Calculated properties

When monoclinic ZrO2 (11-1) with a Ta (100) overlayer is calculated with r2SCAN+rVV10 with HSE06 band edges (remark: this method failed a lab check: a barrier's change between two metals on one substrate), the Ec − EF at the interface is 0.993 eV and the EF − Ev at the interface is 4.21 eV. When MgO (100) with an YGe (001) overlayer is calculated with r2SCAN+rVV10 with HSE06 band edges (remark: this method failed a lab check: a barrier's change between two metals on one substrate), the Ec − EF at the interface is 2.41 eV and the EF − Ev at the interface is 4.29 eV. We ran r2SCAN+rVV10 with HSE06 band edges on WS2 (0001) with a V6C5 (0001) overlayer (remark: this method failed a lab check: a barrier's change between two metals on one substrate) and found that its Ec − EF at the interface is 0.57 eV and its EF − Ev at the interface is 0.93 eV. We ran r2SCAN+rVV10 with HSE06 band edges on Ga2AsP (001) [zincblende (100)] with a BaMoO3 (100) overlayer, fit 4 (remark: this method failed a lab check: a barrier's change between two metals on one substrate) and found that its Ec − EF at the interface is 0.520 eV and its EF − Ev at the interface is 1.24 eV. We ran r2SCAN with HSE06 band edges on a V3Si/Si (111) Schottky junction, with interfacial La (remark: this method failed its lab check) and found that its Ec − EF at the interface is 0.29 eV and its EF − Ev at the interface is 0.83 eV. We ran r2SCAN with HSE06 band edges on an YGa/O-terminated diamond (111) Schottky junction (remark: this method failed its lab check) and found that its Ec − EF at the interface is 3.94 eV and its EF − Ev at the interface is 1.36 eV. We ran r2SCAN+rVV10 with HSE06 band edges on BaAgP (10-12) with a HfGe2 (001) overlayer (remark: this method failed a lab check: a barrier's change between two metals on one substrate) and found that its Ec − EF at the interface is 0.402 eV and its EF − Ev at the interface is 0.333 eV. When Nb on AlGaSb2(110) is calculated with r2SCAN with HSE06 band edges (remark: this method failed a lab check: a barrier's change between two contacts on one III–V crystal; this method failed a lab check: a barrier's change between two nitrides or other such compounds on Si or Ge), the Ec − EF at the interface is 0.29 eV and the EF − Ev at the interface is 0.55 eV. When MgCN2 (01-12) with a K (100) overlayer is calculated with r2SCAN+rVV10 with HSE06 band edges (remark: this method failed a lab check: a barrier's change between two metals on one substrate), the Ec − EF at the interface is 0.888 eV and the EF − Ev at the interface is 4.14 eV. We ran r2SCAN with HSE06 band edges on PtSi on InAlAs2(001) (remark: this method failed a lab check: a barrier's change between two contacts on one III–V crystal; this method failed a lab check: a barrier's change between two nitrides or other such compounds on Si or Ge) and found that its Ec − EF at the interface is 0.67 eV and its EF − Ev at the interface is 0.69 eV. When BP (110) with a Cs (110) overlayer is calculated with r2SCAN+rVV10 with HSE06 band edges (remark: this method failed a lab check: a barrier's change between two metals on one substrate), the Ec − EF at the interface is 0.618 eV and the EF − Ev at the interface is 1.33 eV. We ran r2SCAN+rVV10 with HSE06 band edges on Pbcn Mo2C(101) on R-3m NaYS2(0001) (remark: this method failed a lab check: a barrier's change between two metals on one substrate) and found that its Ec − EF at the interface is 0.279 eV and its EF − Ev at the interface is 2.90 eV. We ran r2SCAN+rVV10 with HSE06 band edges on Au (001) in contact with HfO2 (101) (tetragonal zirconia type) and found that its Ec − EF at the interface is 2.69 eV. Experimentally, Au on HfO2 has a Schottky barrier for electrons of 3.7 eV (ALD film on (100) Si, internal photoemission). When a TiNi2Ga/InAlAs2 (001) Schottky junction is calculated with r2SCAN with HSE06 band edges (remark: this method failed its lab check), the Ec − EF at the interface is 0.39 eV and the EF − Ev at the interface is 0.97 eV. We ran r2SCAN+rVV10 with HSE06 band edges on Cr(110) on Si2N2O(010) (sinoite structure) and found that its Ec − EF at the interface is 3.70 eV. When a PdSi/Ge (100) Schottky junction is calculated with r2SCAN with HSE06 band edges, the Ec − EF at the interface is 0.654 eV and the EF − Ev at the interface is -0.000879 eV.